Calculated properties

| formula | space group | theory | result |
|---|---|---|---|
| CsCdBiBr6 | P312 | r²SCAN | unit cell volume (9 atoms) 377.7 Å³ |
| orthorhombic SnPb$_{2}$S$_{4}$ | Cmmm, no. 65 | r2SCAN+rVV10 | unit cell volume (Z = 2) 392.4 Å³ |
| Bi4Te4SeS | P2/m | PET-OMat-S+D3(BJ) (machine-learned potential) | volume of the unit cell 311.3 Å³; number of formula units Z 1 |
| Al2Mo5 | R-3m | EAM (force field) | unit-cell volume (hexagonal axes, 21 atoms) 339.3 Å³; volume per atom 16.16 Å³ |